Task: estimate the r²SCAN result for orthorhombic Mg2Cu in Fddd.
Answer: unit cell volume 847.2 Å³ and number of atoms in the cell 48

Task: estimate the revTPSS result for tetragonal TaW2Os in P4/nmm.
Answer: unit cell volume 126.2 Å³ and number of atoms in the cell 8